Calculations on NiInIO6 (space group P4_2nm, #102) with DFT (r2SCAN) yield an in-plane electron effective mass m*ab of 0.34 m₀ and a me* along c of 0.30 m₀. Calculations on Sr3Lu4O9 (space group R3) with DFT (r2SCAN) yield an in-plane electron effective mass m*ab of 0.47 m₀ and a me* along c of 0.39 m₀. With r2SCAN+rVV10, we obtain for Hg2SeBrCl (space group C2/m) an electron effective mass along b of 0.20 m₀, a me* (10° from a*) of 0.31 m₀ and an effective mass mn* for electrons 10° away from the c axis of 0.51 m₀. Calculations on KMnH2BP2O9 (space group P2_1/c, #14) with r2SCAN+U yield an electron effective mass along b of 0.54 m₀, an effective mass mn* for electrons 7° away from the c axis of 0.56 m₀ and a me* (7° from a*) of 0.57 m₀. Calculations on EuHBr (space group P4/nmm, #129) with DFT (r2SCAN) yield an in-plane electron effective mass m*ab of 0.48 m₀ and a me* along c of 1.4 m₀. Calculations on KUO(PO4) (space group C2/c) with r2SCAN+U yield a me* along c of 2.6 m₀ and an electron effective mass along b of 27 m₀. Calculations on Na2ZnSi2O6 (space group Fdd2) with DFT (r2SCAN) yield a me* along c of 0.47 m₀, an electron effective mass along b of 0.49 m₀ and a me* along a of 0.49 m₀. With DFT (r2SCAN), we obtain for Ba5Zn2(BO3)4F2 (space group C2/c, #15) an electron effective mass along b of 0.46 m₀, an effective mass mn* for electrons 2° away from the c axis of 0.62 m₀ and a me* (2° from a*) of 0.86 m₀. With r2SCAN+rVV10, we obtain for C17H12BrClN2O (space group P-1, #2) a me* at 2° from a of 13 m₀ and an electron effective mass at 5° from the b axis of 23 m₀. With r2SCAN+rVV10, we obtain for Cs2Y2USe6 (space group C2/m, #12) a me* along a of 4.5 m₀ and an electron effective mass along b of 6.3 m₀. Calculations on NpPO4 (space group P2_1/c, #14) with DFT (r2SCAN) yield a me* (12° from a*) of 39 m₀. Calculations on Ba3MgSb2O9 (space group P-3m1) with DFT (r2SCAN) yield an in-plane electron effective mass m*ab of 0.26 m₀ and a me* along c of 0.32 m₀.